Simulation summary

| Formula | Symmetry | System | Method | Remark | Result | experiment |
|---|---|---|---|---|---|---|
| ordered Hf$_{0.5}$Zr$_{0.5}$O$_2$ | I4$_1$/a, tetragonal | - | HSE06 | - | theoretical min. direct gap 6.03 eV; theoretical band gap including spin-orbit coupling 5.98 eV; theoretical SOC-corrected minimum direct gap 6.03 eV | - |
| Sc$_2$TaFe | P4mm, tetragonal | - | r2SCAN | - | absorption cross section per unit volume of a small sphere in water from 400 to 700 nm 16 μm²/μm³; absorption cross section per unit volume of a small sphere in water from 700 to 1350 nm 4.8 μm²/μm³ | - |
| Cu$_2$Co$_3$O$_5$ | C2/m, monoclinic | - | r2SCAN+U | - | magnetic moment per atom 0.0 Bohr magnetons per atom | - |
| TaRu$_3$ | I4/mmm, tetragonal | - | r2SCAN | - | average phonon frequency of the Ta atoms 116 cm^-1; average phonon frequency of the Ru atoms 163 cm^-1 | - |
| Zr$_2$Zn$_3$Al | Pmm2, orthorhombic | - | RPBE | - | ΔE_C (RPBE) 1.19 eV | - |
| CrHf$_{31}$N$_{16}$ | Pm, monoclinic | double counting: following, bands: pbesol, kelvin: 600 | PBEsol+DMFT at 600 K | - | proportion of states on the magnetic ions at the poorer edge of the DMFT band gap, defined as 0 if the gap is absent or set by a broad band 0.00 % | - |
| CaNi$_2$Cu$_2$Al | Cmmm, orthorhombic | - | r2SCAN | - | cell volume per atom 15 Å3/atom | - |
| Fe3Co | Imma | - | r2SCAN + SOC | - | E$_{MCA}$ 0.014 meV per magnetic atom; magnetic hardness parameter 0.20; spin-only magnetisation 2.49 T | Fe3Co (phase not stated): saturation magnetisation 2.504 T (298 K) |
| Pt$_6$Ni$_2$Al | C2/m, monoclinic | - | N12 | doubtful: it includes the strain energy of another functional's geometry | enthalpy of formation -0.3 eV per atom | - |
| NaTlSr$_2$Br$_6$ | R3, rhombohedral | - | HSE06 | - | theoretical energy band gap 4.9 eV | - |
| HgFe$_2$Cl$_8$ | C2/m, monoclinic | - | r2SCAN+U+rVV10 | - | T$_N$ 18 K; magnetic ordering temperature in the mean-field approximation 30 K; Θ$_{CW}$ -45 K; total magnon bandwidth W$_{mag}$ 3.7 meV; maximum magnon propagation speed 2.6 km s⁻¹; lowest spin-wave speed c$_{min}$ 0.54 km s⁻¹ | - |
| Ba$_3$TiTa$_4$O$_{15}$ | P4/mbm, tetragonal | - | r2SCAN | - | main component V$_{zz}$ of the EFG tensor at Ti -1.51 ×10²¹ V/m²; quadrupole asymmetry parameter for titanium 0.82; magnitude of the Ti quadrupole coupling constant 9.02 MHz; highest NQR transition frequency for Ti 1.80 MHz; main component V$_{zz}$ of the EFG tensor at Ta 8.48 ×10²¹ V/m²; quadrupole asymmetry parameter for tantalum 0.22 | - |
| MgTiPt2Sb2 | I-42d | - | r2SCAN | - | enthalpy of formation -0.9 eV per atom | - |
| Mn$_3$Si | Pmmn, orthorhombic | - | r2SCAN | - | C$_{44}$ 68.9 GPa; C$_{55}$ 43.6 GPa; C$_{66}$ 67.2 GPa | - |
| ordered Hf$_{0.25}$Ti$_{0.75}$O$_2$ | P2/c, monoclinic | - | HSE06 | - | theoretical min. direct gap 4.60 eV; theoretical band gap including spin-orbit coupling 4.48 eV; ρ$_{calc}$ 5.85 g/cc; decomposition energy (negative if stable) 40 meV/atom | - |
| LaRuSi$_2$ | P2$_1$/m, monoclinic | - | r2SCAN | - | frequency-pressure slope of the highest phonon mode 6.4 cm-1/GPa; Grüneisen parameter of the highest-frequency mode 1.98; min. Grüneisen γ (modes ≥ 50 cm-1) 0.9; B$_0$ 124 GPa | - |
| Sr$_2$NpO$_4$ | Pbam, orthorhombic | - | r2SCAN | - | theoretical min. direct gap 1.24 eV; theoretical band gap including spin-orbit coupling 1.28 eV | - |
| KNaPbS2 | C2/m | - | r2SCAN+rVV10 | - | average electron effective mass 0.50 mₑ | - |
| SnSi7 | I-42m | - | LMBJ | - | theoretical energy band gap 1.0 eV | - |
| Suzuki-type Li$_6$MgBr$_8$ | - | - | r2SCAN | - | average on-site force constant of Li 19 N/m; average on-site force constant of Mg 78 N/m; average on-site force constant of Br 48 N/m | - |
| Li$_3$MnPdO$_6$ | C2, monoclinic | - | r2SCAN | - | magnetic moment per atom 0.2 Bohr magnetons per atom | - |
| MgSi$_2$B$_{12}$ | Pbcm, orthorhombic | - | r2SCAN | - | theoretical min. direct gap 1.65 eV | - |
| Zr2Ge | I4/mcm | - | r2SCAN | - | C$_{11}$ 232 GPa; C$_{12}$ 68.9 GPa; C$_{13}$ 76.4 GPa; C$_{33}$ 233 GPa; C$_{44}$ 109 GPa; C$_{66}$ 76.7 GPa | - |
| HfTiZr2N | Pmmm | - | r2SCAN | doubtful | frequency of the highest optical mode at Γ in the computed cell 545.9 cm^-1 | - |